First-principles data

Q: What does r²SCAN give for rhombohedral Zn16Sc2Ge in R3m?
A: The energy above hull is 27 meV/atom, the cohesive energy is 2.05 eV/atom, the states at Fermi level is 0.27 per eV per atom, the unenhanced Sommerfeld coefficient is 12.0 mJ/(mol K²) and the density is 6.98 g/cm³.

Task: estimate the r²SCAN result for tetragonal AgPt3Zr8 in P4/mmm.
Answer: energy above hull 38 meV/atom, cohesive energy 6.06 eV/atom, states at Fermi level 0.48 per eV per atom, unenhanced Sommerfeld coefficient 13.4 mJ/(mol K²), density 9.69 g/cm³ and formation energy with spin-orbit coupling -0.595 eV/atom